Q: What does MS1 give for ScGaN2 [Cm]?
A: The unit cell volume is 202.1 Å³ and the number of atoms in the cell is 16.

Task: estimate the SevenNet-0 (machine-learned potential) result for Pb2SSe [R-3m].
Answer: unit cell volume (hexagonal axes) 342.9 Å³, number of formula units Z 3 and volume per atom 28.57 Å³

Q: What does DFT-LDA give for BaAl2Sn2 [I4/mmm]?
A: The unit cell volume (10 atoms) is 261.5 Å³.

Q: What does r2SCAN meta-GGA give for Sr2PdAg [P2_1/m]?
A: The unit cell volume (8 atoms) is 234.2 Å³.

Q: What does DFT (PBEsol) give for Ti4Co3IrAs4 [P-43m]?
A: The unit cell volume (12 atoms) is 178.6 Å³.

Task: estimate the r2SCAN+rVV10 result for Ba6RhP2Br3 [C2/m].
Answer: unit cell volume (24 atoms) 860.2 Å³

Task: estimate the DFT (PBE) result for NbIn3 [Fm-3m].
Answer: unit cell volume 366.8 Å³ and number of formula units Z 4

Task: estimate the r2SCAN+rVV10 result for Ga4GeSb2Te [I-42m].
Answer: unit cell volume (16 atoms) 437.1 Å³